Computed values

r²SCAN run on GaZnY [P6_3/mmc] finished: M_tot per f.u. = 0.00 Bohr magnetons
PBEsol+SOC run on MnLaSbO6 [P312] (remark: other calculations of this phase find no net moment) finished: M_tot per f.u. = 3.00 Bohr magnetons
HSEsol run on NaCl-type RbI finished: M_tot per f.u. = 0.00 Bohr magnetons
HSE run on Hg2Mn2SeTe3 [P3m1] (remark: not the ground state) finished: M_tot per f.u. = 10.00 Bohr magnetons
r²SCAN run on CeB2 [P6/mmm] finished: M_tot per f.u. = 0.00 Bohr magnetons
r²SCAN run on Ba3Gd4O9 [R3] finished: M_tot per f.u. = 0.00 Bohr magnetons
r²SCAN run on K3CuSnSi3 [Pmn21] finished: M_tot per f.u. = 0.00 Bohr magnetons
r2SCAN+U+rVV10 run on InFeCl3 [C2/c] finished: M_tot per f.u. = 0.00 Bohr magnetons